crystal  symmetry  case  functional  remark  result  observed
Nb2Ni3Al  P63/mmc  -  r²SCAN  -  CIE 1976 lightness 82; CIE 1976 a* coordinate 0.00; CIELAB yellow-blue coordinate b* 2; chroma (C*_ab) 2  -
HfFeRuGe  F-43m, no. 216  -  HSE  -  calculated electronic band gap 1.27 eV  -
MgAl2Se4  R-3m, no. 166  holes  HSE06 + spin-orbit coupling  -  thermopower S with 1e+18 carriers/cm³ at 900 K 674 μV/K; thermopower S with 1e+19 carriers/cm³ at 900 K 477 μV/K; thermopower S with 1e+20 carriers/cm³ at 900 K 288 μV/K; thermopower S with 1e+21 carriers/cm³ at 900 K 147 μV/K  -
KHI2  I4/mcm, no. 140  +1.5% biaxial strain parallel to (001)  GGA-PBEsol  -  atomic volume 34.2 Å^3/atom  -
Gd3TaO7  Pnma  -  r²SCAN  -  avg. Bader charge (Gd) 2.18 e; avg. Bader charge (Ta) 3.02 e; avg. Bader charge (O) -1.36 e  -
PtIr3Ge2  P-6m2  -  r²SCAN+rVV10  -  density of states within about 0.2 eV of the Fermi energy 0.382 states/eV per atom  -
Ni2InGeO6  P1, no. 1  -  r²SCAN+U  -  mean Ni Bader volume 8.2 Å^3; mean In Bader volume 11.4 Å^3; mean Ge Bader volume 6.4 Å^3; mean O Bader volume 11.3 Å^3  -
hafnium monosilicide  Fm-3m, no. 225  -  MACE-MPA-0 (machine-learned potential)  -  E_f -0.57 eV/atom  HfSi (Pnma): formation enthalpy = -142 kJ/mol, or -0.737 eV/atom (298 K)
Sc6MgRh5  Immm, no. 71  -  r²SCAN  -  dip position in the reflection spectrum 480 nm; minimum reflectance of the dip 33 %  -
La2YMg6  P6/mmm, no. 191  -  r²SCAN  -  electric field gradient (EFG) V_zz at lanthanum nuclei 19.9 ×10²¹ V/m²; quadrupole asymmetry parameter for lanthanum 0.00; magnitude of C_Q(La) 99.0 MHz; highest pure quadrupole resonance frequency of lanthanum 21.2 MHz; electric field gradient (EFG) V_zz at yttrium nuclei -1.39 ×10²¹ V/m²; quadrupole asymmetry parameter for yttrium 0.00  -
CaMg2Sn2  P4/nmm, no. 129  -  r²SCAN  -  tin 5s occupation number per atom 1.7; centre of gravity of the occupied Sn 5s states with respect to the Fermi energy -7.46 eV; tin 5p occupation number per atom 4.0; centre of gravity of the occupied Sn 5p states with respect to the Fermi energy -2.38 eV  -
Ca5Sn2As6  Pbam, no. 55  Sn on the Ca site, at (0.12, 0.24, 0), Wyckoff 4g, synthesis conditions most conducive to this defect  r²SCAN+rVV10 with HSE06 band edges  further charges may be stable  formation energy for E_F in the middle of the band gap 0.68 eV  -